DFT results

r2SCAN gives Ni5Pt4Fe2Mn2 [Cm, no. 8] a density of states within about 0.4 eV of the Fermi level of 0.580 states/eV per atom, a spin polarisation near the Fermi level of -42.89 %, a largest spin moment on one atom of 3.821 μB and an energy of mixing from Fe4Pt4Ni5 and Mn4Pt4Ni5 in the I4/m structure of -1.094 meV/atom.
PBEsol gives Ag substituting for Rh in MgTiIrRh [F-43m] (1 in 8) a density of states within about 0.4 eV of the Fermi level of 0.379 states/eV per atom.
PBEsol gives Al5Fe6Mn [Cmmm, no. 65] a density of states within about 0.4 eV of the Fermi level of 1.209 states/eV per atom and a largest spin moment on one atom of 1.878 μB.
r2SCAN+SOC gives Bi2PtSe [R-3m, no. 166] a density of states within about 0.4 eV of the Fermi level of 0.492 states/eV per atom.
LDA+SOC gives CoYbCsS3 [Cmcm, no. 63] (remark: 4f moments left out) a density of states within about 0.4 eV of the Fermi level of 0.695 states/eV per atom, a largest spin moment on one atom of 0.527 μB and a largest orbital moment on one atom, in size of 0.059 μB.
SCAN+rVV10 gives MnTaO2F4 [P4/mmm, no. 123] (m/n superlattice, m = 2, n = 2) (remark: not the ground state) a density of states within about 0.4 eV of the Fermi level of 0.163 states/eV per atom, a spin polarisation near the Fermi level of 53.57 % and a largest spin moment on one atom of 3.379 μB.
HSE06 predicts that substitutional Ag on the Pt site (Ag(Pt)) in fluorite-type platinum dialuminide (1 of 8 replaced) has a density of states within about 0.4 eV of the Fermi level of 0.335 states/eV per atom.
r2SCAN predicts that substitutional Al on the Si site (Al(Si)) in AgSr2GeSi2 [Fmmm, no. 69] (1 of 8 replaced) has a density of states within about 0.4 eV of the Fermi level of 0.246 states/eV per atom.
r2SCAN gives Al2Sc [P63/mmc, no. 194] a density of states within about 0.4 eV of the Fermi level of 0.552 states/eV per atom.
r2SCAN+SOC gives Ga3Y [I4/mmm, no. 139] a density of states within about 0.4 eV of the Fermi level of 0.457 states/eV per atom.
rSCAN gives ordered Hf0.75Ti0.25Se2 [R-3m, no. 166] (in the Hf3TiS8 lattice) a density of states within about 0.4 eV of the Fermi level of 0.144 states/eV per atom.
AM05 predicts that a neutral missing Ge atom (v(Ge)) (next to 4 Ge, 2 Ta and 2 Ti) in Cu2TaTiGe4 [P4mm, no. 99] (32-atom supercell) has a density of states within about 0.4 eV of the Fermi level of 0.365 states/eV per atom.